Compound	Symmetry	experiment	Functional	Clamped-ion dielectric permittivity ε(∞)	Lowest zone-centre optical mode frequency [cm^-1]	Highest optical phonon frequency for q → 0 including the nonanalytic term [cm^-1]
hexagonal lanthanum(III) oxide	P-3m1, no. 164	electronic permittivity 4 (from refractive index squared)	r2SCAN	4.45	102	558